Compound; Space group; Theory; Remark; Result
Y2AgIn2; Cm; r2SCAN; -; "volume of the conventional unit cell 1022 Å³; number of formula units Z 8"
hexagonal TiPd2In; P6_3/mmc; r2SCAN; -; volume of the conventional unit cell (Z = 2) 138.3 Å³
orthorhombic FeIr3; Fmmm; HSE06; doubtful; "unit cell volume 220.3 Å³; number of atoms in the cell 16; volume per atom 13.77 Å³"
monoclinic Pr4Pd10In21; C2/m; r2SCAN; -; "cell volume 1506 Å³; number of formula units Z 2"
NaCd2GaTe4; I-4m2; HSEsol; -; "unit cell volume 520.8 Å³; number of atoms in the cell 16"
cubic antimony(III) fluoride; Fm-3m; PBE; -; "cell volume 182.9 Å³; number of formula units Z 4"
ZnS; P42/mnm; PET-OMAD-S+D3(BJ) (machine-learned potential); -; "volume of the conventional unit cell 157.1 Å³; number of formula units Z 4; volume per atom 19.63 Å³"
trigonal caesium hexafluorotitanate; P-3m1; r2SCAN; -; "unit cell volume 165.2 Å³; number of formula units Z 1"
tetragonal CaRh2Sn2; P4/nmm; r2SCAN; -; "cell volume 213.0 Å³; number of formula units Z 2"
orthorhombic Ti3Cu4Ga4; Immm; r2SCAN; -; "conventional cell volume 318.3 Å³; number of atoms in the cell 22"
rock-salt cadmium(II) selenide; -; PBE; -; unit cell volume (8 atoms) 189.4 Å³
YTc2Si2; I4/mmm; r2SCAN+rVV10; -; "unit cell volume 169.4 Å³; number of formula units Z 2"
trigonal Cd5HgS3Te3; P3m1; PBE; -; "unit cell volume (12 atoms) 373.8 Å³; volume per atom 31.15 Å³"
CoI3; C2/m; r2SCAN+rVV10; -; "unit-cell volume 497.0 Å³; number of formula units Z 4"
monoclinic BeCN2; Pc; r2SCAN+rVV10; -; unit cell volume (8 atoms) 70.64 Å³
monoclinic GeSi2O6; C2; SevenNet-0 (machine-learned potential); -; "cell volume V 246.6 Å³; number of atoms in the cell 18; volume per atom 13.70 Å³"
monoclinic Li2Si6O13; P2_1/c; r2SCAN; -; "conventional cell volume 535.5 Å³; number of atoms in the cell 42"
hexagonal ScTi2Zn6; P6/mmm; PBEsol; -; unit cell volume (Z = 1) 136.9 Å³
orthorhombic CaAuInAl; Amm2; r2SCAN; -; volume of the unit cell (Z = 4) 347.5 Å³
triclinic CsPd(SO4)2; P-1; r2SCAN; -; "unit cell volume 189.7 Å³; number of formula units Z 1"
chalcopyrite ZnSnAs2; I-42d; MACE-MPA-0 (machine-learned potential); -; "unit cell volume 419.3 Å³; number of formula units Z 4; volume per atom 26.21 Å³"
thortveitite-type zinc pyrovanadate; -; PBE; -; "cell volume 288.0 Å³; number of atoms in the cell 22; volume per atom 13.09 Å³"
rock-salt zirconium monocarbide; -; SCAN; -; "unit-cell volume 104.2 Å³; number of atoms in the cell 8; volume per atom 13.03 Å³"
tetragonal CaTi4O9; P4/n; r2SCAN; -; "unit cell volume (28 atoms) 340.8 Å³; volume per atom 12.17 Å³"